Simulation summary

Na2CaPd2O6 (C2/m) by r2SCAN → cell volume (22 atoms) 276.8 Å³